Computed values

DFT-r2SCAN gives Hf2CrIr (P4/mmm) a unit cell volume of 68.06 Å³ and a number of atoms in the cell of 4. DFT-PBEsol predicts that fcc Fe (Fm-3m) (remark: not the ground state; doubtful) has a unit cell volume (4 atoms) of 40.11 Å³. PET-OMAD-S (machine-learned potential) predicts that LuPt2Al3 (P6/mmm) has a unit cell volume (6 atoms) of 101.1 Å³. r2SCAN+rVV10 gives CsTaO2F2 (P-62m) a unit cell volume of 315.4 Å³ and a number of atoms in the cell of 18. BEEF-vdW gives tetragonal AuCuRb₂C₄ (P4/mmm) a unit cell volume (Z = 1) of 216.5 Å³. DFT-HSE06 predicts that cubic AlLiIrZr (F4̄3m) has a unit cell volume (Z = 4) of 247.7 Å³ and a volume per atom of 15.48 Å³. PET-OMat-S (machine-learned potential) gives tetragonal SnAuCu₂ (P4/mmm) a unit cell volume of 64.65 Å³ and a number of formula units Z of 1. mBEEF gives rhombohedral BiInSe₂ (R3m) a unit cell volume (hexagonal axes, Z = 3) of 377.1 Å³. PET-OMat-S (machine-learned potential) predicts that tetragonal ZnInTi₂ (P4/mmm) has a unit cell volume of 69.77 Å³ and a number of formula units Z of 1. DFT-PBEsol gives trigonal AlCu₃ (P3m1) a unit cell volume of 97.96 Å³ and a number of atoms in the cell of 8. DFT-r2SCAN gives orthorhombic Ni₃Co₂V₄ (Fmm2) a unit cell volume of 412.5 Å³ and a number of atoms in the cell of 36. PET-OMat-S (machine-learned potential) predicts that cubic CuAu₃ (Pm3̄m) has a unit cell volume of 65.92 Å³ and a number of formula units Z of 1.